Calculated properties

[PET-OMAD-S (machine-learned potential)] LiOsCa2O6 (space group Fm-3m): volume of the conventional unit cell (40 atoms) = 439.8 Å³
[r²SCAN+rVV10] Li₅NS (space group P4/mmm, no. 123): cell volume = 74.62 Å³, number of atoms in the cell = 7, volume per atom = 10.66 Å³
[DFT (PBEsol)] stannite Cu₂CdGeSe₄: unit cell volume = 361.8 Å³, number of atoms in the cell = 16, volume per atom = 22.61 Å³
[HSE06 hybrid DFT] L21 Cu₂MnAl: cell volume V = 217.9 Å³, number of atoms in the cell = 16, volume per atom = 13.62 Å³
[HSEsol] orthorhombic BaI2 (space group Pnma): unit cell volume = 491.0 Å³, number of formula units Z = 4
[r²SCAN+rVV10] RbPaSe₃ (space group Pnma, no. 62): unit cell volume = 643.2 Å³, number of atoms in the cell = 20, volume per atom = 32.16 Å³
[r2SCAN meta-GGA] CsIrTaO₆ (space group Imma, no. 74): cell volume V (36 atoms) = 553.0 Å³, volume per atom = 15.36 Å³
[r2SCAN meta-GGA] Ta41Si23 (space group P422): unit cell volume (64 atoms) = 1020 Å³
[PET-MAD-S 1.6 (machine-learned potential)] Ta₂GeSi₃ (space group P4mm, no. 99): conventional cell volume (6 atoms) = 88.21 Å³
[r2SCAN meta-GGA] DyMg3 (space group Fm-3m): volume of the unit cell = 387.4 Å³, number of formula units Z = 4, volume per atom = 24.21 Å³
[DFT (PBEsol)] InGaSbBi (space group R3m, no. 160): unit cell volume (hexagonal axes) = 397.9 Å³, number of formula units Z = 3
[r2SCAN meta-GGA] TiGeRuO6 (space group P21): unit cell volume (72 atoms) = 727.9 Å³